{"formula": "vanadium aluminum carbide MAX phase (V2AlC)", "case": "element: C", "xc": "a learned potential, harmonic, at constant volume, without any electrons' part, on a structure that the potential relaxed and DFT didn't", "harmonic heat capacity at 298 K by a learned potential [J/(mol K)]": 75.2}
{"formula": "YMoSbO7", "sg": "P2/c", "xc": "PET-MAD, harmonic, at constant volume, on a structure that the potential relaxed and DFT didn't", "harmonic heat capacity at 298 K by a learned potential [J/(mol K)]": 186}